Computed values

Task: estimate the PET-OMat-S (machine-learned potential) result for Heusler ZrCu2Al (space group Fm-3m).
Answer: unit cell volume (Z = 4) 242.6 Å³ and volume per atom 15.16 Å³

Task: estimate the r2SCAN0 result for orthorhombic FeCaOS (space group Cmc2₁).
Answer: unit cell volume (Z = 4) 278.8 Å³

Q: What does DFT-PBEsol give for hexagonal AlCr₂Zr₂C₃ (space group P6₃/mmc)?
A: The unit cell volume is 196.9 Å³ and the number of atoms in the cell is 16.

Task: estimate the DFT-PBE result for tetragonal Pt₄Mn₄N (space group P4/mmm).
Answer: unit cell volume 122.3 Å³ and number of formula units Z 1